First-principles data

Task: estimate the r²SCAN result for tetragonal CuAl2AsSe2 in I-4m2.
Answer: calculated band gap 1.1 eV

Task: estimate the mBEEF result for the point defect Ca_Cu in orthorhombic copper metasilicate in Pmma (1 out of 8) (remark: not the ground state; doubtful: it includes the strain energy of another functional's geometry).
Answer: substitution energy -4.8 eV